DFT results

barium ruthenate in P6₃mc by SG4 → unit-cell volume 142.3 Å³, number of atoms in the cell 10
Ba₂LaCo₂TaO₈ in P4/mmm by DFT-r2SCAN → unit-cell volume (Z = 1) 190.3 Å³